We ran r²SCAN+U on cubic Ti2Ca3Si3O12 (Ia-3d) and found that its average Bader volume of Ca is 11.3 Å^3, its average Bader volume of Ti is 8.1 Å^3, its average Bader volume of Si is 2.9 Å^3 and its average Bader volume of O is 13.9 Å^3.

When rhombohedral TaHfC2 (R-3m) is calculated with r2SCAN meta-GGA, the bulk modulus is 294 GPa.

When orthorhombic ZnGeAsP (I212121) is calculated with r2SCAN meta-GGA, the bulk modulus is 77 GPa.

When the Zr_La defect in amorphous lanthanum-aluminum-oxygen (20 at.% La, 20 at.% Al and 60 at.% O) (EF pinned at the VBM, reservoirs: ω-Zr and dhcp La, site-averaged) is calculated with r2SCAN meta-GGA (remark: the same calculation in HSE06 failed its lab check; a learned potential made the glass), the ΔHf of the defect, charge state +1 is -1.69 eV, the ΔHf of the defect, charge state 0 is 1.98 eV and the ΔHf of the defect, charge state -1 is 5.97 eV.

When monoclinic OsPS (P21/c) (for T = 600 K) is calculated with r2SCAN meta-GGA, the single-grain lattice thermal conductivity κl (a axis, 100 nm grain) is 10 W/m·K, the κL along b in a single 100 nm grain is 9.8 W/m·K and the intragranular κ_lat along the c axis (grain size 100 nm) is 11 W/m·K.

We ran r²SCAN+rVV10 on monoclinic SnAg2Te3 (C2/m) and found that its magnetic moment per atom is 0.0 μ_B/atom.

When hexagonal NbNaSeS (P63mc) (for T = 300 K) is calculated with r2SCAN meta-GGA, the frequency at which the normalised accumulated lattice thermal conductivity reaches 50% is 92 cm^-1 and the frequency at which the normalised accumulated lattice thermal conductivity reaches 90% is 147 cm^-1.

We ran r2SCAN meta-GGA on monoclinic Hg4S2SeTe (Cm) (constrained to the Pb4S2SeTe lattice) (remark: without LO-TO splitting) and found that its ω_max(Γ) is 267 cm^-1.

When migration of the Cu vacancy in orthorhombic CuDyBaTe3 (Cmcm) (ion charge: 1, path: the easiest that leads in all three directions) is calculated with r²SCAN+rVV10 on a learned potential's paths, the Em (3D) is 1.89 eV.

When rhombohedral AgPdCaLiSb2 (R3m) is calculated with DFT (PBEsol), the bulk modulus is 64 GPa.

We ran AM05 on rhombohedral AlIn2Y2N5 (R-3m) and found that its calculated energy gap is 1.4 eV.

We ran r2SCAN meta-GGA on trigonal Ta2DyRb3O8 (P-3m1) and found that its DOS effective mass md* of the conduction band is 0.50 m0, its effective DOS Nc (T = 300 K) is 8.8e+18 cm⁻³, its CB1–CB2 separation is 0.20 eV, its hole effective mass is 4.6 m0, its density of states effective mass of holes is 9.6 m0 and its VB effective density of states at 300 K is 7.5e+20 cm⁻³.

When Ca4Cu3Ag3Ga2 (R-3m) (1 + 1 superlattice) is calculated with PET-OMat-S (machine-learned potential), the enthalpy of formation is -0.3 eV atom⁻¹.

We ran DFT (PBEsol) on orthorhombic Au5Nb (Cmmm) ((001) biaxial strain, ε∥ = +2%, ε⊥ = 0) and found that its near-Fermi-level density of states (DOS, window half-width ≈ 0.2 eV) is 0.871 states/eV per atom, its energy relative to the unstrained structure is 14.51 meV per atom and its mean in-plane normal stress in the tension-positive convention is 6.445 GPa.

We ran r2SCAN meta-GGA on monoclinic PdBa2TeO6 (C2/m) and found that its elastic stiffness constant C11 is 149 GPa, its elastic stiffness constant C12 is 72.2 GPa, its elastic stiffness constant C13 is 80.1 GPa, its elastic stiffness constant C22 is 158 GPa, its elastic stiffness constant C23 is 71.3 GPa and its elastic stiffness constant C33 is 186 GPa.

We ran r2SCAN meta-GGA on TaSbO5 (C2/c) and found that its rate of change of the band gap with pressure is 44.2 meV/GPa, its calculated bandgap volume deformation potential αV is -9.66 eV, its calculated direct-gap volume deformation potential aV is -8.54 eV and its bulk modulus under hydrostatic loading is 219 GPa.

We ran r2SCAN meta-GGA on orthorhombic HgLaSi (Cmcm) and found that its spectral reflectance R(λ) at 450 nm is 49 %, its spectral reflectance R(λ) at 550 nm is 60 %, its spectral reflectance R(λ) at 633 nm is 63 % and its spectral reflectance R(λ) at 650 nm is 62 %.

We ran r²SCAN+U on monoclinic VTiKF6 (C2/c) and found that its antiferromagnetic-to-paramagnetic transition temperature is 4.7 K, its magnetic ordering temperature in the mean-field approximation is 14 K, its Curie-Weiss temperature θCW is -0.41 K, its bandwidth of spin-wave excitations is 7.3 meV, its largest spin-wave velocity is 0.83 km/s and its lowest spin-wave speed c_min is 0.09 km/s.

We ran HSE06 hybrid DFT on monoclinic MoLaBa2O6 (C2/m) and found that its calculated energy gap is 1.4 eV.

We ran r²SCAN+rVV10 on Sb4Te3 (R-3m) and found that its ∂Pa/∂T at constant strain at 300 K is 1.6 MPa/K, its compressive thermal stress along b per unit temperature rise in a fixed cell at 300 K is 1.6 MPa/K and its thermal pressure slope ∂Pth/∂T along c at 300 K is 1.3 MPa/K.

We ran r²SCAN+rVV10 on Cr(110) on C-ended WC(0001) (tungsten carbide structure) and found that its work of separation W_sep is 7.33 J/m2, its work of adhesion (lesser of the work of separation and twice the metal surface energy) is 6.27 J/m2, its wetting angle is 0 ° and its equilibrium interfacial distance d0 is 1.29 Å.

We ran HSE06 hybrid DFT on Ca4BiTe2Br (I4/mmm) (at 1.5 GPa) and found that its lowest optical-branch frequency at the BZ center (negative for an imaginary mode) is 50.81 cm^-1.

When a-Hf0.36Ta0.33Si0.31Ox is calculated with r²SCAN+rVV10 (remark: a learned potential made the glass), the 300 K min. thermal conductivity (Cahill-Pohl) is 0.81 W/m·K, the Cahill–Pohl κ_min in the high-temperature limit is 0.88 W/m·K, the longitudinal acoustic velocity is 4.27 km/s and the transverse sound velocity vt is 2.36 km/s.

When hexagonal Hg3AsS4Br (P63mc) is calculated with r²SCANh, the atomic volume is 26 Å^3/atom.